DFT results

1. Cs2Rb3TlI6 in C2/m, monoclinic: r2SCAN+rVV10 mean Bader basin volume (Cs) 41.1 Å³, mean Bader basin volume (Rb) 31.0 Å³, mean Bader basin volume (Tl) 36.9 Å³, mean Bader basin volume (I) 62.2 Å³
2. RbKOs2O8 in I-4m2, tetragonal: r2SCAN meta-GGA mean Bader basin volume (Rb) 25.7 Å³, mean Bader basin volume (K) 20.1 Å³, mean Bader basin volume (Os) 13.5 Å³, mean Bader basin volume (O) 19.7 Å³